Simulation summary

With HSE06, we obtain for CaCuO2 (calcium copper oxide) (space group No. 65) a unit cell volume of 188.1 Å³ and a number of formula units Z of 4.

With r2SCAN+D3(BJ), we obtain for Sr2SI2 (space group P-3m1) a cell volume (5 atoms) of 185.3 Å³.

With LDA, we obtain for intermetallic YAu (space group No. 63) a unit-cell volume (Z = 4) of 179.3 Å³.

Calculations on Al6GeSi (space group No. 187) with PET-OMAD-S (machine-learned potential) yield a unit cell volume of 128.8 Å³ and a number of formula units Z of 1.

With PBEsol, we obtain for OSbTe (space group No. 139) a unit cell volume of 260.3 Å³ and a number of formula units Z of 4.

With SevenNet-l3i5 (machine-learned potential), we obtain for WTaC (tungsten tantalum carbide) (space group No. 160) a volume of the unit cell (hexagonal axes, Z = 3) of 121.7 Å³ and a volume per atom of 13.53 Å³.

With LDA, we obtain for GeMgSeTe (space group No. 187) a cell volume (8 atoms) of 261.4 Å³.

With PET-OMat-S (machine-learned potential), we obtain for intermetallic La4Y6Pd3Pt (space group No. 1) a unit cell volume (Z = 1) of 398.7 Å³.

Calculations on intermetallic Hf2VAu (space group No. 123) with TPSS yield a unit cell volume (4 atoms) of 72.96 Å³.

With r2SCAN+rVV10, we obtain for Mg30HgZnSe31 (magnesium mercury zinc selenide) (space group No. 8) a volume of the conventional unit cell (Z = 2) of 2580 Å³.

Calculations on V2O (vanadium oxide) (space group No. 136) with r2SCAN yield a volume of the conventional unit cell of 67.26 Å³ and a number of atoms in the cell of 6.

Calculations on tungsten trioxide (WO3) (space group No. 122) with r2SCAN+rVV10 yield a conventional cell volume of 535.4 Å³, a number of atoms in the cell of 32 and a volume per atom of 16.73 Å³.

With r2SCAN+rVV10, we obtain for RbNaZn2Br6 (space group C2/c) a volume of the unit cell of 1390 Å³ and a number of formula units Z of 4.

Calculations on chalcopyrite AgInS2 (space group I-42d) with HSE06 yield a unit-cell volume of 397.0 Å³ and a number of formula units Z of 4.

Calculations on sodium hydrosulfide (NaSH) (space group No. 129) with LDA yield a unit cell volume of 100.2 Å³, a number of formula units Z of 2 and a volume per atom of 16.70 Å³.

Calculations on La4NiTi2N7 (space group P42/mmc) with r2SCAN yield a unit cell volume of 425.3 Å³ and a number of atoms in the cell of 28.

With PBEsol, we obtain for gallium antimonide (GaSb) a unit cell volume of 228.4 Å³, a number of atoms in the cell of 8 and a volume per atom of 28.55 Å³.

With PET-OMat-S (machine-learned potential), we obtain for intermetallic Mg3Ir2Cu (space group No. 65) a unit cell volume of 182.3 Å³ and a number of formula units Z of 2.

With r2SCAN+rVV10, we obtain for Hg3Te2Cl2 (space group I213) a cell volume (Z = 4) of 807.2 Å³.

With r2SCAN+rVV10, we obtain for Li7NdC2 (lithium neodymium carbide) (space group No. 123) a cell volume (10 atoms) of 177.6 Å³.

Calculations on HfLaO6SrY (space group No. 4) with r2SCAN yield a conventional cell volume of 289.4 Å³, a number of formula units Z of 2 and a volume per atom of 14.47 Å³.

With r2SCAN+U, we obtain for B2CoO6Y (space group No. 15) a unit-cell volume of 380.4 Å³ and a number of formula units Z of 4.

Calculations on Hg3ZnSe4 (mercury zinc selenide) (space group No. 160) with HSE06 yield a volume of the unit cell (hexagonal axes) of 667.9 Å³ and a number of formula units Z of 3.

With PBEsol, we obtain for V4SnO2Se (space group P-6m2) a unit cell volume of 101.9 Å³ and a number of formula units Z of 1.